Computed values

Ni6InSn [P4/mmm]
functional: BLYP
unit cell volume: 110.7 Å³
number of formula units Z: 1